Crystal	Space group	Method	Remark	Result
Rb2KCrH6	Fm-3m, No. 225	r2SCAN meta-GGA	-	mean spins with what they induce (Cr) 3 μB
Na3Mg2RhO6	C2/m	r2SCAN meta-GGA	-	mean spins with what they induce (Rh) 2 μB
CaFePdGe2	I-4m2, No. 119	r2SCAN meta-GGA	-	mean spins with what they induce (Fe) 2.87 μB
CsFe2Se3	Cmcm, No. 63	r2SCAN meta-GGA	-	mean spins with what they induce (Fe) 3.77 μB
ScZrF6	Fm-3m, No. 225	r2SCAN meta-GGA	-	mean spins with what they induce (Zr) 1 μB
La2Fe2B2C	C2/m, No. 12	r2SCAN meta-GGA	The state that began with all its spins parallel has lost its moments, and lies 23 meV per spin above this order in r2SCAN, which is far less than parallel spins do in the model. So its spins don't follow the model, and none of these values can be relied on	mean spins with what they induce (Fe) 0.89 μB
K3LiOs2O9	P63/mmc	r2SCAN meta-GGA	-	mean spins with what they induce (Os) 0.99 μB
MnMo2F12	P-1	r2SCAN+U+rVV10	-	mean spins with what they induce (Mn) 5 μB; mean spins with what they induce (Mo) 1 μB
RbCoVCl6	C2	r2SCAN+U+rVV10	-	mean spins with what they induce (Co) 3 μB; mean spins with what they induce (V) 2 μB
Ba3SrPt2O9	P-3m1, No. 164	r2SCAN meta-GGA	-	mean spins with what they induce (Pt) 1 μB
Gd2P3N7	P-42_1m, No. 113	r2SCAN meta-GGA	-	mean spins with what they induce (Gd) 7 μB
Y2ZnRhO6	P2_1/c, No. 14	r2SCAN meta-GGA	-	mean spins with what they induce (Rh) 1 μB
SrSc2In2	P4/mbm, No. 127	r2SCAN meta-GGA	-	mean spins with what they induce (Sc) 0.41 μB
IrH2Cl6	C2/c	r2SCAN+rVV10	-	mean spins with what they induce (Ir) 1 μB
Ti3FeNi2	P4/mmm, No. 123	r2SCAN meta-GGA	-	mean spins with what they induce (Fe) 0.75 μB
Ba3BiRu2O9	C2/c	r2SCAN meta-GGA	-	mean spins with what they induce (Ru) 2.5 μB